DFT results

## AlIn2O6Sc (R3)
PBEsol results
unit cell volume (hexagonal axes): 337.1 Å³
number of formula units Z: 3

## Ba3O9TeZr2 (P-3m1)
r2SCAN results
unit cell volume (Z = 1): 229.2 Å³

## Mn2NbTa (P4/mmm)
PBEsol results
unit cell volume: 55.46 Å³
number of atoms in the cell: 4
volume per atom: 13.86 Å³

## Nd2PdSi3 (P6/mmm)
r2SCAN results
unit-cell volume (Z = 2): 251.3 Å³

## CuMn2Pd6 (P42/mnm)
r2SCAN results
cell volume V (18 atoms): 261.0 Å³

## Ba3In2O6 (I4/mmm)
PBE results
unit cell volume: 398.8 Å³
number of atoms in the cell: 22

## Ce3Ga (Pm-3m)
PBEsol results
cell volume V: 93.32 Å³
number of atoms in the cell: 4

## Bi4Fe2Mn2O11 (P1)
r2SCAN results
unit-cell volume: 257.6 Å³
number of atoms in the cell: 19

## alpha-CsHF2 (I4/mcm)
PBEsol results
volume of the conventional unit cell: 286.5 Å³
number of atoms in the cell: 16

## Rb2NaAgTiSe4 (C222)
PBEsol results
volume of the conventional unit cell: 547.7 Å³
number of atoms in the cell: 18

## H3LiZn (R-3c)
HISS results
unit-cell volume (hexagonal axes, 30 atoms): 289.0 Å³

## Bi14O24W (I4/m)
r2SCAN results
cell volume: 1276 Å³
number of atoms in the cell: 78

## Co2Sc (P63/mmc)
PBEsol results
cell volume V (Z = 4): 154.6 Å³

## AlCuZr4 (P4/mmm)
r2SCAN results
unit cell volume: 120.1 Å³
number of atoms in the cell: 6

## CdHgO2 (R-3m)
r²SCAN+rVV10 results
unit cell volume (hexagonal axes): 193.4 Å³
number of formula units Z: 3

## CaMgO2 (calcium magnesium oxide) (Pnma)
r2SCAN results
cell volume: 188.2 Å³
number of formula units Z: 4

## Pa2RaS6 (P-31m)
r²SCAN+rVV10 results
cell volume V (9 atoms): 278.7 Å³
volume per atom: 30.97 Å³

## EuRuIrGe2 (F222)
PBEsol results
volume of the unit cell (Z = 4): 358.2 Å³

## LiZnP (lithium zinc phosphide) (R3m)
r2SCAN results
conventional cell volume (hexagonal axes, 27 atoms): 405.3 Å³

## In2OY5 (Pnma)
r²SCAN+rVV10 results
unit-cell volume (Z = 4): 804.8 Å³
volume per atom: 25.15 Å³

## CsNa2SbSe4 (I-42m)
HSE06 results
cell volume (Z = 2): 549.7 Å³

## C3Ta2Ti (Immm)
r2SCAN results
volume of the unit cell (Z = 2): 129.6 Å³
volume per atom: 10.80 Å³

## Cu2STe (R3m)
SevenNet-l3i5 (machine-learned potential) results
unit cell volume (hexagonal axes): 761.4 Å³
number of formula units Z: 9
volume per atom: 21.15 Å³

## VNi2Si3 (Fmmm)
PBEsol results
unit cell volume: 635.5 Å³
number of formula units Z: 8

## Ag3Cu3Ga2 (Pmmm)
r²SCAN+SOC results
volume of the conventional unit cell (8 atoms): 116.6 Å³

## Rb2I2Br5 (P1)
r²SCAN+rVV10 results
cell volume: 687.6 Å³
number of formula units Z: 2
volume per atom: 38.20 Å³

## Be4AgZn (F-43m)
PBE results
cell volume (Z = 4): 250.8 Å³

## AlCuGa (P4/nmm)
PET-MAD-S 1.6 (machine-learned potential) results
volume of the conventional unit cell (Z = 2): 95.41 Å³
volume per atom: 15.90 Å³

## BaO6RuSb2Sr2 (P3m1)
r2SCAN results
conventional cell volume: 191.5 Å³
number of formula units Z: 1
volume per atom: 15.96 Å³

## Fe3MnSc2 (P63/mmc)
r2SCAN results
cell volume V (12 atoms): 179.4 Å³

## GeO8SiZn4 (P3m1)
PBE results
cell volume V: 159.8 Å³
number of atoms in the cell: 14

## Ag5In2La (P21/m)
r2SCAN results
cell volume (Z = 10): 1677 Å³